Calculations on La2Hf2O5Se2 [I4/mmm, tetragonal] with DFT-PBEsol yield a formation energy of -3.12 eV/atom.
With DFT-r2SCAN, we obtain for the Ge (111)/NbCr2 interface an interface energy of 0.59 J/m².
With DFT-r2SCAN, we obtain for TiIrCuZn [F-43m, cubic] an absorption of a small sphere in water (400 to 700 nm) of 11 μm²/μm³ and an absorption of a small sphere in water (700 to 1350 nm) of 6.7 μm²/μm³.
With DFT-PBEsol, we obtain for KCaLa(O2)F4 [Cm] a volume of 16.1 Å³/atom.
Calculations on Ca5Al2Bi6 [Pbam, orthorhombic] with r²SCAN+rVV10 yield an energy above hull of 0.0 meV/atom, a cohesive energy of 3.37 eV/atom, a density of 6.30 g/cm³ and a formation energy with spin-orbit coupling of -0.742 eV/atom.
Calculations on YScAlIn3Te6 [P1] with DFT-r2SCAN yield a calculated band gap of 0.66 eV.
With r²SCAN+rVV10, we obtain for C5H11CuN3O3 [P-1] an electrons per atom (filled shells, N 2p) of 4.0, a band centre from the valence band top (filled shells, N 2p) of -4.61 eV, an electrons per atom (filled shells, H 1s) of 0.6 and a band centre from the valence band top (filled shells, H 1s) of -6.13 eV.
Calculations on Pd8Ge [I4/mmm, tetragonal] with optB88-vdW yield a density of states within about 0.2 eV of the Fermi level of 1.199 states/eV per atom.